{"compound": "TiN(100) on KZnF3(100)", "method": "r²SCAN+rVV10", "shortest nearest-neighbour distance across the interface [angstrom]": 2.07, "potential step due to the interface dipole [eV]": -0.0114}
{"compound": "ScPt3(111) on Bi2Te2S(0001)", "method": "r²SCAN+rVV10", "shortest nearest-neighbour distance across the interface [angstrom]": 2.60}
{"compound": "ZrPtGe(001) on MoSe2(0001)", "method": "r²SCAN+rVV10", "shortest nearest-neighbour distance across the interface [angstrom]": 2.55, "potential step due to the interface dipole [eV]": 0.07}
{"compound": "Yb(100) on TiO2(112) (I41/amd)", "method": "r²SCAN+rVV10", "shortest nearest-neighbour distance across the interface [angstrom]": 2.21, "potential step due to the interface dipole [eV]": -2.62}